PBEsol run on γ-MoC (P-6m2) finished: lowest principal resistivity ρ_min at 300 K (phonon scattering only) = 7.13 μΩ-cm, resistivity anisotropy ρ_max/ρ_min = 1.21, phonon-limited electrical resistivity at 77 K from the Ziman formula = 0.30 μΩ-cm, temperature coefficient of resistivity (TCR) due to electron-phonon scattering at 300 K = 0.542 % per K, τ_Drude(300 K) = 35.2 fs, PBEsol plasma energy = 4.28 eV